the study of a defect in HSE06 (with r2SCAN+rVV10's lattice and size correction) gives Ge_Bi in BiSbSe3 (Pnma, no. 62) a defect's donor level by HSE06, below the conduction-band bottom of 0.83 eV, a defect's acceptor level by HSE06, above the valence-band top of 0.60 eV and a defect's deepest level by HSE06, from the nearer band edge of 0.60 eV.